{"formula": "ZrSe3/PtTe2 vdW heterojunction", "xc": "HSE06 with r2SCAN's spin-orbit shift", "remark": "unreliable, as it has next to no gap", "calculated bandgap of PtTe2 [eV]": 0.646, "calculated bandgap of ZrSe3 [eV]": 1.222}
{"formula": "MoSe2 on GeSe", "xc": "HSE06 with r2SCAN's spin-orbit shift", "calculated bandgap of GeSe [eV]": 1.819, "calculated bandgap of MoSe2 [eV]": 1.795}